Calculated properties

According to r²SCAN, quasi-harmonic to first order, at constant pressure, with the electrons' part, if any, Nd4Zn12PbSnGe4 (Pmm2) has a heat capacity at constant pressure at 300 K by r2SCAN of 552 J/(mol K). At the r²SCAN, quasi-harmonic to first order, at constant pressure, with the electrons' part, if any level, OsZr3B4 (#47) shows a heat capacity at constant pressure at 300 K by r2SCAN of 149.6 J/(mol K).